r²SCAN+U+rVV10 run on VHfCl6 (#163) finished: monolayer electron affinity = 3.81 eV, layer thickness between outermost atomic planes = 2.83 Å, monolayer strain on release from the crystal = 0.2 %, layer-to-layer distance in the crystal = 5.85 Å, shortest interlayer contact distance d_min = 3.66 Å
r²SCAN+rVV10 run on HfIn2F6 (#164) finished: monolayer electron affinity = 1.88 eV, layer thickness between outermost atomic planes = 5.44 Å, monolayer strain on release from the crystal = -5.4 %, layer-to-layer distance in the crystal = 4.86 Å, shortest interlayer contact distance d_min = 3.07 Å
r²SCAN+rVV10 run on TaTe4I (#2) finished: monolayer electron affinity = 4.61 eV, layer thickness between outermost atomic planes = 4.49 Å, layer-to-layer distance in the crystal = 6.83 Å, shortest interlayer contact distance d_min = 3.82 Å
r²SCAN+rVV10 run on PtSeS (P21/m) finished: monolayer electron affinity = 4.48 eV, layer thickness between outermost atomic planes = 2.67 Å, monolayer strain on release from the crystal = -0.9 %, layer-to-layer distance in the crystal = 5.27 Å, shortest interlayer contact distance d_min = 3.41 Å
r²SCAN+rVV10 run on TlPaOBr4 (C2/m) finished: monolayer electron affinity = 5.17 eV, layer thickness between outermost atomic planes = 3.81 Å, layer-to-layer distance in the crystal = 6.39 Å, shortest interlayer contact distance d_min = 3.85 Å
r²SCAN+rVV10 run on EuRe2O8 (P-3m1) finished: monolayer electron affinity = 4.58 eV, M_tot (monolayer) = 7 μB per formula unit, layer thickness between outermost atomic planes = 7.14 Å, monolayer strain on release from the crystal = -1.5 %, layer-to-layer distance in the crystal = 4.83 Å, shortest interlayer contact distance d_min = 3.08 Å
r²SCAN+rVV10 run on C12H8Eu2N4O14 (C2/c) finished: monolayer electron affinity = 5.99 eV, M_tot (monolayer) = 6 μB per formula unit, layer thickness between outermost atomic planes = 10.94 Å, layer-to-layer distance in the crystal = 10.21 Å, shortest interlayer contact distance d_min = 1.72 Å
r²SCAN+rVV10 run on BiOBr (bismuth(III) oxybromide) (#129) finished: monolayer electron affinity = 4.70 eV, layer thickness between outermost atomic planes = 5.68 Å, monolayer strain on release from the crystal = -0.5 %, layer-to-layer distance in the crystal = 8.16 Å, shortest interlayer contact distance d_min = 3.78 Å